Simulation summary

[r²SCAN+U] PuCrPbO6 (P-31c): absolute local spin moment on Cr including SOC = 2.30 μ_B, absolute local spin moment on Pu including SOC = 1.45 μ_B, net spin magnetisation including spin-orbit coupling = 3.94 μB per formula unit
[DFT (r2SCAN)] W3V2Ti2 (R-3m): absolute local spin moment on Ti including SOC = 0.47 μ_B, absolute local spin moment on V including SOC = 1.09 μ_B, net spin magnetisation including spin-orbit coupling = 3.34 μB per formula unit